{"compound": "CuZn5", "space_group": "P4/mmm", "method": "hybrid DFT (HSE06)", "remark": "doubtful: it includes the strain energy of another functional's geometry", "energy of formation [eV/atom]": 0.02}
{"compound": "4M-yttrium selenide fluoride", "system": "magnesium substituting for yttrium, Wyckoff position 2e (0.54, 0.25, 0.37), at the chemical potential limit most favorable to the defect", "method": "r²SCAN with HSE06 band edges", "remark": "further charges may be stable", "formation energy with Fermi level in mid gap [eV]": 0.32}
{"compound": "GaHfPd6", "space_group": "P4/mmm", "method": "DFT (r2SCAN)", "shear modulus [GPa]": 68.6, "Young's modulus [GPa]": 183, "Poisson ratio": 0.33, "density [g/cm³]": 12.1, "hydrostatic bulk modulus [GPa]": 183, "universal anisotropy index": 0.81}
{"compound": "AuCa2NPd", "space_group": "P4/mmm", "method": "DFT (r2SCAN)", "computed band gap [eV]": 0.00}
{"compound": "As2O9Zn4", "space_group": "P21/c", "system": "arsenic on the zinc site, Wyckoff position 4e (0.4, 0.02, 0.85), at the chemical potential limit most favorable to the defect", "method": "r²SCAN with HSE06 band edges", "remark": "further charges may be stable", "formation energy with Fermi level in mid gap [eV]": 1.02}
{"compound": "ZnInAl3As4Se", "space_group": "R3m", "system": "temperature: 300", "method": "Boltzmann equation in r²SCAN", "mean lattice thermal conductivity in r2SCAN at 300 K [W/(m K)]": 15.3, "lattice thermal conductivity in its worst direction at 300 K by the Boltzmann equation in r2SCAN [W/(m K)]": 9.09, "ratio of the best direction's lattice thermal conductivity to the worst's at 300 K by the Boltzmann equation in r2SCAN": 2.02, "mean width of the phonons, as a share of their frequency, at 300 K by the Boltzmann equation in r2SCAN [%]": 0.75, "share of the lattice thermal conductivity that is tunnelling between modes at 300 K by the Boltzmann equation in r2SCAN [%]": 0.64}
{"compound": "CuNiO4Rh", "space_group": "Imma", "method": "r²SCAN+U", "computed band gap [eV]": 0.00}
{"compound": "BiNbTi6", "space_group": "Amm2", "method": "DFT (r2SCAN)", "states at Fermi level with spin-orbit coupling [per eV per atom]": 0.97}
{"compound": "LaRu2Ge2", "space_group": "I4/mmm", "method": "hybrid DFT (HSE06)", "remark": "doubtful: it includes the strain energy of another functional's geometry", "energy of formation [eV/atom]": -0.83}
{"compound": "TiN (titanium(III) nitride)", "system": "nitrogen-vacancy-assisted migration of nitrogen-site sulfur", "method": "DFT (r2SCAN)", "migration barrier (in all three dimensions) [eV]": 3.82, "top of the highest hop in which the guest moves [eV]": 3.82}
{"compound": "PtSi2Sr", "space_group": "Cmcm", "method": "DFT (r2SCAN)", "shear modulus [GPa]": 48.0, "Young's modulus [GPa]": 124, "Poisson ratio": 0.29, "density [g/cm³]": 7.03, "hydrostatic bulk modulus [GPa]": 98.0, "universal anisotropy index": 0.23}
{"compound": "ZrNiRhZn", "space_group": "I-4m2", "method": "DFT (r2SCAN)", "quadrupole coupling size (Ni) [MHz]": 0.820, "highest NQR line (Ni) [MHz]": 0.410, "field gradient Vzz (Rh) [×10²¹ V/m²]": 1.08, "field gradient's asymmetry (Rh)": 0.00, "field gradient Vzz (Zn) [×10²¹ V/m²]": -1.39, "field gradient's asymmetry (Zn)": 0.00}
{"compound": "Pb4Sb3", "space_group": "R-3m", "method": "rev-vdW-DF2", "remark": "with spin-orbit coupling", "energy above competing phases [meV/atom]": 63}
{"compound": "LiYGe2O6", "space_group": "C2/c", "method": "DFT (r2SCAN)", "mean Bader basin volume (Li) [Å³]": 3.4, "mean Bader basin volume (Y) [Å³]": 12.6, "mean Bader basin volume (Ge) [Å³]": 7.8, "mean Bader basin volume (O) [Å³]": 16.3}
{"compound": "AgCaCl5Rb2", "space_group": "Cmc21", "method": "r²SCAN+rVV10", "energy above hull [meV/atom]": 13, "cohesive energy [eV/atom]": 3.63, "density [g/cm³]": 3.27}
{"compound": "Cs2F12NpV3", "space_group": "R-3m", "method": "r²SCAN+U", "volume [Å³/atom]": 16.6}
{"compound": "AsLa2P3Pt4", "space_group": "P-4m2", "method": "DFT (r2SCAN)", "volume [Å³/atom]": 18.5}
{"compound": "Mg2Ru2Sn", "space_group": "P4/mbm", "method": "DFT (r2SCAN)", "states at the Fermi level [per eV per atom]": 0.56}
{"compound": "BCl4La4", "space_group": "C2/m", "method": "r²SCAN+rVV10", "permittivity at 633 nm (ε1)": 1.2, "permittivity at 633 nm (ε2)": 5.7}
{"compound": "RhPdNiAl", "space_group": "F-43m", "system": "(110) surface, 6.3 Å film", "method": "PBEsol+SOC", "density of states within about 0.2 eV of the Fermi level [states/eV per atom]": 1.054, "largest spin moment on one atom [μB]": 0.679, "largest orbital moment on one atom, in size [μB]": 0.069}
{"compound": "(010)-oriented BiO6PbYZr surface", "space_group": "P2/c", "method": "r²SCAN+rVV10", "surface ionization energy [eV]": 4.78}
{"compound": "GeMg2Se4", "space_group": "Pnma", "method": "rVV10", "volume [Å³/atom]": 24.8}
{"compound": "Eu2O2(SO4)", "space_group": "C2/c", "method": "DFT (PBEsol)", "spin moment of Eu [μB]": 5.99, "spin moment of O [μB]": 0.22}
{"compound": "Ag2BeSe4Si", "space_group": "I-4", "system": "nickel substituting for beryllium", "method": "r²SCAN with HSE06 band edges", "zero phonon line (hole capture at charge -1) [eV]": 1.68, "relaxation energy (hole capture at charge -1) [eV]": 0.17, "mean phonon energy (hole capture at charge -1) [meV]": 30, "lower bound on the Huang Rhys factor (hole capture at charge -1)": 5.5, "classical barrier to nonradiative capture (hole capture at charge -1) [eV]": 3.41, "emission peak if radiative (hole capture at charge -1) [eV]": 1.51}